[r2SCAN] ScNb3C4 (Cmmm), (010) surface: specific surface energy = 1.6 J/m2
[PET-OMat-S (machine-learned potential)] ScTaCr4 (F-43m, cubic), point defect v_Sc^×, 24-site supercell, all Δμ = 0 relative to the elemental phases: E_f = 4.0 eV
[r2SCAN] Ba3In4O9 (R32, rhombohedral) (remark: has imaginary modes): phonon ω_min (imaginary modes negative) = -35 cm-1, high-frequency edge of the phonon DOS = 678 cm-1, frequency of the highest longitudinal optical (LO) mode at the Γ point = 678 cm-1
[r2SCAN and r2SCAN+rVV10] Rb2Hg2PdCl8 (C2/m, monoclinic): highest LO frequency of the IR-active modes = 345 cm-1